Computed values

Pu1 Rb2 S4 U1 (P2/m)
functional: r²SCAN+rVV10
magnetic moment per atom: 1.00 μ_B/atom

Hg1 Te4 Zn3 (P-43m)
functional: r²SCAN+rVV10
magnetic moment per atom: 0.00 μ_B/atom

Cl6 Pu1 Sr1 Tl1 (P-31c)
functional: r²SCAN+U
magnetic moment per atom: 0.56 μ_B/atom

Ta2Cr2C3 (C2/m)
functional: r2SCAN
magnetic moment per atom: 0.00 μ_B/atom

Fe6Pd5Ni (Immm)
functional: PBEsol
magnetic moment per atom: 1.62 μ_B/atom

Cs2La2PaS6 (C2/m)
functional: r²SCAN+rVV10
magnetic moment per atom: 0.09 μ_B/atom

Co1 Cr1 F6 (R-3)
functional: MGGAC
magnetic moment per atom: 0.12 μ_B/atom

Mn1 O4 V2 (P1)
functional: r²SCAN+U
magnetic moment per atom: 0.00 μ_B/atom
experiment: Mn1 O4 V2 (spinel, Fd-3m): saturation moment per atom 0.3 μB (4.2 K)

Co2 Mn2 Ti1 Zr1 (P-4m2), SL with (m, n) = (2, 2)
functional: r2SCAN
remark: doubtful
magnetic moment per atom: 1.06 μ_B/atom

C8 Ge1 Lu4 Nb4 Zr2 (P2/m)
functional: r2SCAN
magnetic moment per atom: 0.00 μ_B/atom

Rb3Y2PaS6 (C2/m)
functional: r²SCAN+rVV10
magnetic moment per atom: 0.00 μ_B/atom

Ag2 F8 Pb1 Rh1 (P2/m)
functional: r2SCAN
magnetic moment per atom: 0.08 μ_B/atom